DFT results

Q: What does r2SCAN give for Sc8Zr2ZnHg (space group I4/mmm, no. 139) (-1% uniaxial strain along [110])?
A: The min. optical phonon freq. at Γ (imag. as negative) is 60.67 1/cm.

Task: estimate the r2SCAN+rVV10 with HSE06 band edges result for F on Se's site in Cs2Ac2ZrSe6 (space group C2/m) (site 8j at 0.21 0.15 0.69, in the growth that favours it most) (remark: further charges may be stable).
Answer: defect formation energy of the +1 charge state for EF at the valence band edge -0.68 eV and defect formation energy of the 0 charge state for EF at the valence band edge 1.63 eV

Task: estimate the PBEsol result for MgNb2O6 (space group C2).
Answer: K0 94 GPa

Q: What does r2SCAN give for Co4ZnAl5 (space group P4/mmm, no. 123)?
A: The E_f is -0.42 eV atom⁻¹.